Computed values

K2NiTe2 (No. 71) | r²SCAN, of the electrons alone, at long wavelengths | birefringence magnitude 1.212 | index of refraction (n) 2.601
NaSrSb (No. 62) | r²SCAN, of the electrons alone, at long wavelengths | birefringence magnitude 0.036 | index of refraction (n) 2.806
Si3(BO3)4 (No. 220) | r²SCAN, of the electrons alone, at long wavelengths | birefringence magnitude 0.000 | index of refraction (n) 1.474
NaScTe2 (No. 166) | r²SCAN, of the electrons alone, at long wavelengths | birefringence magnitude 0.604 | index of refraction (n) 2.825
PbICl (P4/nmm) | r²SCAN, of the electrons alone | birefringence magnitude 0.098 | index of refraction (n) 2.570
ThAg2As2 (R-3m) | HSE06, of the electrons alone, at long wavelengths | birefringence magnitude 0.519 | index of refraction (n) 4.010
B2 RbCl | r²SCAN, of the electrons alone, at long wavelengths | birefringence magnitude 0.000 | index of refraction (n) 1.607 [lab value: RbCl (rocksalt, Fm-3m): refractive index 1.49 (single crystal)]
TlLuW2O8 (No. 164) | r²SCAN, of the electrons alone, at long wavelengths | birefringence magnitude 0.060 | index of refraction (n) 1.782